{"compound": "TaIr2Pd", "space_group": "P4/mmm", "method": "r2SCAN", "field gradient Vzz (Ta) [×10²¹ V/m²]": -6.20, "field gradient's asymmetry (Ta)": 0.00, "quadrupole coupling size (Ta) [MHz]": 475, "highest NQR line (Ta) [MHz]": 102, "field gradient Vzz (Pd) [×10²¹ V/m²]": -2.19, "field gradient's asymmetry (Pd)": 0.00}
{"compound": "Mg2PbSnTe4", "space_group": "Pmm2", "method": "PBEsol", "remark": "doubtful", "static permittivity": 76.4}